## tetragonal NOZr₄ (space group I4₁md, tetragonal)
SevenNet-0 (machine-learned potential) results
cell volume V (Z = 4): 394.5 Å³

## GeAs2 (space group C2/m)
PET-OMat-S (machine-learned potential) results
cell volume V: 120.4 Å³
number of formula units Z: 2
volume per atom: 20.07 Å³

## CsNa2NbO4 (space group I-42m)
DFT-r2SCAN results
cell volume V (16 atoms): 286.6 Å³

## tetragonal CdO₂Sn (space group P4mm, tetragonal)
PBE+D3(BJ) results
cell volume V: 66.78 Å³
number of atoms in the cell: 4